Simulation summary

Within DFT (r2SCAN), LaTaO4 (Cmc21) is found to have a bulk modulus K of 140 GPa.

Within DFT (r2SCAN), Ce4O4Se3 (C2/m, #12) is found to have an E_f of -3.05 eV per atom.

The (302) surface of N2Pt (Pa-3, #205) was studied in DFT (r2SCAN) (remark: perhaps lowered by a distortion), where its surface energy per unit area equals 2.44 J m⁻².

GeSe2Sr (C2/c, #15) was studied in r2SCAN+rVV10, where its elastic constant C46 equals 1.0 GPa.